{"formula": "Cu2TiS3", "sg": "C2/m", "xc": "r2SCAN meta-GGA", "average frequency weighted by the Cu partial VDOS [cm-1]": 136, "average frequency weighted by the Ti partial VDOS [cm-1]": 222, "average frequency weighted by the S partial VDOS [cm-1]": 265}
{"formula": "rhombohedral Gd₆IrO₁₂", "sg": "#148", "xc": "r2SCAN meta-GGA", "average frequency weighted by the Gd partial VDOS [cm-1]": 138, "average frequency weighted by the Ir partial VDOS [cm-1]": 196, "average frequency weighted by the O partial VDOS [cm-1]": 405}
{"formula": "Rb3Sc3ThTe8", "sg": "R-3m", "xc": "r2SCAN+rVV10", "average frequency weighted by the Rb partial VDOS [cm-1]": 73, "average frequency weighted by the Sc partial VDOS [cm-1]": 176, "average frequency weighted by the Th partial VDOS [cm-1]": 89, "average frequency weighted by the Te partial VDOS [cm-1]": 96}
{"formula": "Ca6Sn2Ge", "sg": "P-62m", "xc": "r2SCAN meta-GGA", "average frequency weighted by the Ca partial VDOS [cm-1]": 146, "average frequency weighted by the Sn partial VDOS [cm-1]": 90, "average frequency weighted by the Ge partial VDOS [cm-1]": 115}
{"formula": "orthorhombic Cs₂MnSe₂", "sg": "#72", "xc": "r2SCAN+rVV10", "average frequency weighted by the Cs partial VDOS [cm-1]": 58, "average frequency weighted by the Mn partial VDOS [cm-1]": 164, "average frequency weighted by the Se partial VDOS [cm-1]": 115}
{"formula": "rock-salt HfC", "sg": "Fm-3m", "xc": "r2SCAN meta-GGA", "average frequency weighted by the Hf partial VDOS [cm-1]": 160, "average frequency weighted by the C partial VDOS [cm-1]": 564}
{"formula": "orthorhombic Rb₂P₂S₆", "sg": "#71", "xc": "r2SCAN+rVV10", "average frequency weighted by the Rb partial VDOS [cm-1]": 69, "average frequency weighted by the P partial VDOS [cm-1]": 403, "average frequency weighted by the S partial VDOS [cm-1]": 231}
{"formula": "trigonal Ba₃MgIr₂O₉", "sg": "#164", "xc": "r2SCAN meta-GGA", "average phonon frequency ⟨ω⟩ [cm-1]": 302, "Debye temperature from the mean phonon frequency [K]": 579, "width of the largest phonon bandgap [cm-1]": 131, "zero-point energy (ZPE) [meV atom⁻¹]": 56.1, "specific isochoric heat capacity cv at T = 298 K [J/(g K)]": 0.317}
{"formula": "LiCa2SiN3", "sg": "P21/c", "xc": "r2SCAN meta-GGA", "average frequency weighted by the Li partial VDOS [cm-1]": 410, "average frequency weighted by the Ca partial VDOS [cm-1]": 216, "average frequency weighted by the Si partial VDOS [cm-1]": 502, "average frequency weighted by the N partial VDOS [cm-1]": 495}
{"formula": "cubic CaCu₃O₄", "sg": "#223", "xc": "r2SCAN meta-GGA", "average frequency weighted by the Ca partial VDOS [cm-1]": 247, "average frequency weighted by the Cu partial VDOS [cm-1]": 215, "average frequency weighted by the O partial VDOS [cm-1]": 417}
{"formula": "Cs2NaMoBr6", "sg": "Fm-3m", "xc": "r2SCAN+U+rVV10", "average frequency weighted by the Cs partial VDOS [cm-1]": 48, "average frequency weighted by the Na partial VDOS [cm-1]": 160, "average frequency weighted by the Mo partial VDOS [cm-1]": 176, "average frequency weighted by the Br partial VDOS [cm-1]": 94}
{"formula": "monoclinic Sr₂PtInO₆", "sg": "#14", "xc": "r2SCAN meta-GGA", "average frequency weighted by the Sr partial VDOS [cm-1]": 131, "average frequency weighted by the Pt partial VDOS [cm-1]": 198, "average frequency weighted by the In partial VDOS [cm-1]": 175, "average frequency weighted by the O partial VDOS [cm-1]": 381}
{"formula": "rhombohedral KIO₃", "sg": "#161", "xc": "r2SCAN meta-GGA", "average frequency weighted by the K partial VDOS [cm-1]": 103, "average frequency weighted by the I partial VDOS [cm-1]": 196, "average frequency weighted by the O partial VDOS [cm-1]": 371}
{"formula": "triclinic Ba₂NiTe₄O₁₀Cl₂", "sg": "#2", "xc": "r2SCAN+U", "average frequency weighted by the Ba partial VDOS [cm-1]": 96, "average frequency weighted by the Ni partial VDOS [cm-1]": 207, "average frequency weighted by the Te partial VDOS [cm-1]": 176, "average frequency weighted by the Cl partial VDOS [cm-1]": 145, "average frequency weighted by the O partial VDOS [cm-1]": 412}